According to SevenNet-0 (machine-learned potential), rhombohedral EuPbSeTe (R3m) has a volume of the conventional unit cell (hexagonal axes, 12 atoms) of 394.4 Å³.

According to r2SCAN, orthorhombic rubidium lead bismuth fluoride (RbPbBiF6) (Cmcm) has a volume of the conventional unit cell (36 atoms) of 631.1 Å³.

At the HSE06+D3 level, fcc Xe (Fm-3m) shows a volume of the conventional unit cell of 286.6 Å³ and a number of atoms in the cell of 4.

At the r2SCAN level, monoclinic Sr16Nb8PO24N7 (P2/m) shows a volume of the conventional unit cell (56 atoms) of 858.5 Å³.

According to r2SCANh, triclinic Bi4Ge5RuO18 (P1) has a volume of the conventional unit cell (28 atoms) of 412.4 Å³.

At the HSE06 level, rhombohedral bismuth cadmium titanium oxide (Bi2CdTiO6) (R3) shows a volume of the conventional unit cell (hexagonal axes) of 419.1 Å³ and a number of atoms in the cell of 30.

At the PBEsol level, tetragonal intermetallic TaCoPtZn (I-4m2) shows a volume of the conventional unit cell of 110.1 Å³ and a number of atoms in the cell of 8.

According to r2SCAN, monoclinic intermetallic Sc3Cu4Zn2 (C2/m) has a volume of the conventional unit cell of 286.0 Å³ and a number of formula units Z of 2.

At the r2SCAN+rVV10 level, AgNO3 (Pbca) shows a volume of the conventional unit cell (Z = 8) of 488.4 Å³.

According to PBEsol+D3(BJ), rhombohedral Hg5S4Te (R3m) has a volume of the conventional unit cell (hexagonal axes) of 796.6 Å³, a number of formula units Z of 3 and a volume per atom of 26.55 Å³.

At the PBEsol level, half-Heusler LiInGe (F-43m) shows a volume of the conventional unit cell (12 atoms) of 248.8 Å³ and a volume per atom of 20.73 Å³.

At the r2SCAN level, tetragonal intermetallic Mg4Pd3Ga (P4/mmm) shows a volume of the conventional unit cell of 130.4 Å³ and a number of formula units Z of 1.

According to r2SCAN, HfTaO3N (P21) has a volume of the conventional unit cell (Z = 2) of 133.8 Å³.

At the r2SCAN+rVV10 level, IrNiSn4 (P4/mmm) shows a volume of the conventional unit cell (6 atoms) of 122.9 Å³.

According to r2SCAN, orthorhombic iron palladium selenide (FePd2Se2) (Ibam) has a volume of the conventional unit cell (Z = 4) of 333.6 Å³.

At the PBEsol level, LiLaMo2O8 (I-4) shows a volume of the conventional unit cell (Z = 2) of 314.4 Å³ and a volume per atom of 13.10 Å³.

According to LDA, hexagonal Cs3BS3 (P63/m) has a volume of the conventional unit cell (14 atoms) of 652.1 Å³.

At the r2SCAN level, Li2YAlSe2S2 (C2) shows a volume of the conventional unit cell (16 atoms) of 382.0 Å³.

According to PBEsol, LiSc2BiO6 (R3) has a volume of the conventional unit cell (hexagonal axes, Z = 3) of 360.7 Å³.

At the LDA level, CsPbCl3 (R3m) shows a volume of the conventional unit cell (hexagonal axes) of 496.4 Å³, a number of atoms in the cell of 15 and a volume per atom of 33.09 Å³.

At the r2SCAN level, monoclinic intermetallic NbW6Al (C2/m) shows a volume of the conventional unit cell of 255.6 Å³ and a number of atoms in the cell of 16.

According to r2SCAN, YLuAl2O6 (P-3m1) has a volume of the conventional unit cell (Z = 1) of 115.4 Å³.

At the r2SCAN level, triclinic indium tin oxide (In4Sn3O12) (P1) shows a volume of the conventional unit cell (Z = 1) of 231.0 Å³.

At the PET-OMat-S (machine-learned potential) level, triclinic ZnTlAlS3Te (P1) shows a volume of the conventional unit cell (Z = 1) of 182.3 Å³ and a volume per atom of 26.04 Å³.